Calculated properties

compound	symmetry	case	theory	electronic specific heat coefficient [mJ/(mol K²)]
Co4Ir	C2/m	[100] axis strained uniaxially by -0.8%	PBEsol+DMFT	50.30
ZnNiPtLa	R3m	-	PBEsol+DMFT	5.272
PdVS2	P-6m2	-	PBEsol+DMFT	8.512
Mg3NiPd2Ga3	P-62m	-	PBEsol+DMFT	7.119